| Formula | Symmetry | Functional | Remark | Result |
|---|---|---|---|---|
| Ba6AlGaO10 | I-42m | vdW-DF3-opt2 | - | unit-cell volume 614.0 Å³; number of formula units Z 2 |
| Hf2CSi | #194 | PET-OMAD-S (machine-learned potential) | - | cell volume 121.9 Å³; number of atoms in the cell 8 |
| CsBiHf2O6 | R3m | r²SCAN+rVV10 | - | volume of the conventional unit cell (hexagonal axes) 451.2 Å³; number of atoms in the cell 30 |
| SrMg2Si2O7 | #44 | MACE-MPA-0 (machine-learned potential) | - | unit cell volume 271.0 Å³; number of formula units Z 2 |
| Mn3SnN | #63 | HISS | doubtful: it relaxed to a cell whose proportions differ from the given one's by over 8% | conventional cell volume 332.1 Å³; number of atoms in the cell 20 |
| Ca2MnVO6 | P4/mmm | PET-OMat-S (machine-learned potential) | - | volume of the unit cell 112.6 Å³; number of atoms in the cell 10; volume per atom 11.26 Å³ |
| Y2ScInN4 | #10 | GGA-PBEsol | - | cell volume V 104.7 Å³; number of formula units Z 1; volume per atom 13.09 Å³ |
| Ti2WB6 | C2/m | r²SCAN | - | unit cell volume (Z = 2) 153.4 Å³ |
| B3 beryllium selenide | - | vdW-DF3-opt2 | - | volume of the unit cell (Z = 4) 137.0 Å³; volume per atom 17.13 Å³ |
| In2Ga5As5Sb2 | R3m | r²SCAN | - | unit-cell volume (hexagonal axes) 1098 Å³; number of formula units Z 3 |
| WReTe4 | #187 | vdW-DF-cx | - | unit cell volume 149.7 Å³; number of formula units Z 1 |
| AgLaO2 | #166 | r²SCAN | - | cell volume (hexagonal axes, 12 atoms) 233.3 Å³ |
| t-elemental selenium | - | GGA-PBE | - | volume of the unit cell 89.73 Å³; number of atoms in the cell 3 |
| CsErCdTe3 | #63 | r²SCAN | - | unit cell volume 909.1 Å³; number of formula units Z 4 |
| K6Na6BiSb3 | #8 | PET-MAD-S 1.6 (machine-learned potential) | - | unit cell volume (32 atoms) 1157 Å³ |
| Ba3Tb2P4S16 | #60 | HSE06+D3 | - | volume of the unit cell 2377 Å³; number of atoms in the cell 100 |
| GdGa2AlO6 | #8 | SevenNet-l3i5 (machine-learned potential) | - | unit cell volume 246.3 Å³; number of formula units Z 2; volume per atom 12.31 Å³ |
| Cu2CdSiTe3S | #7 | PET-MAD-S 1.6+D3(BJ) (machine-learned potential) | - | cell volume V (Z = 2) 402.2 Å³; volume per atom 25.14 Å³ |
| Ti12Al6C5N | #162 | r²SCAN | - | unit cell volume (Z = 1) 329.9 Å³; volume per atom 13.75 Å³ |
| ZnO2 | Pa-3 | GGA-PBEsol | - | unit cell volume 116.0 Å³; number of formula units Z 4; volume per atom 9.666 Å³ |
| tantalum diarsenide (TaAs2) | #12 | GGA-PBE | - | cell volume 220.1 Å³; number of formula units Z 4; volume per atom 18.34 Å³ |
| HfMoSi | #189 | MS2 | - | unit cell volume (Z = 3) 145.8 Å³ |
| FeNi2Pd5 | #55 | r²SCAN | - | cell volume (16 atoms) 218.6 Å³ |
| GaAlAs2 | Pmn21 | LDA | - | unit-cell volume 180.5 Å³; number of atoms in the cell 8 |